compound	symmetry	method	result
SrN2	I4/mmm	DFT (r2SCAN)	conventional cell volume (6 atoms) 90.90 Å³; volume per atom 15.15 Å³
Hf$_5$In$_3$	#65	hybrid DFT (HSE06)	conventional cell volume 350.1 Å³; number of formula units Z 2
Mn$_6$Rh$_5$Pt	#65	DFT (r2SCAN)	conventional cell volume 340.1 Å³; number of atoms in the cell 24; volume per atom 14.17 Å³
Mn$_3$Si	#221	r2SCAN+rVV10	conventional cell volume 47.59 Å³; number of formula units Z 1; volume per atom 11.90 Å³
Bi$_3$SbS$_6$	#11	r2SCAN+rVV10	conventional cell volume 501.0 Å³; number of atoms in the cell 20; volume per atom 25.05 Å³
Hg$_3$ZnS$_3$Te	#160	Stillinger-Weber (force field)	conventional cell volume (hexagonal axes) 617.6 Å³; number of formula units Z 3
HfTi3O8	I4/mmm	DFT (r2SCAN)	conventional cell volume (24 atoms) 230.5 Å³
Fe$_2$B$_3$	#63	r2SCAN+rVV10	conventional cell volume (20 atoms) 154.7 Å³
Au$_3$Ga	#221	hybrid DFT (HSE06)	conventional cell volume (4 atoms) 68.77 Å³
Y$_4$Ga$_2$O	#11	DFT (r2SCAN)	conventional cell volume (14 atoms) 341.6 Å³
V$_2$O$_5$	#5	r2SCAN+rVV10	conventional cell volume 802.9 Å³; number of atoms in the cell 70
Zn$_4$S$_2$SeTe	#156	DFT (r2SCAN)	conventional cell volume 180.0 Å³; number of formula units Z 1
TaPd$_5$	#12	DFT (r2SCAN)	conventional cell volume (Z = 2) 181.4 Å³
HfNbGaC	P-6m2	PET-OMat-S (machine-learned potential)	conventional cell volume (8 atoms) 124.1 Å³
CdZn$_3$S$_4$	#115	Stillinger-Weber (force field)	conventional cell volume 167.6 Å³; number of formula units Z 1
Tl$_2$SnF$_6$	#164	DFT-PBEsol	conventional cell volume (Z = 1) 151.2 Å³; volume per atom 16.80 Å³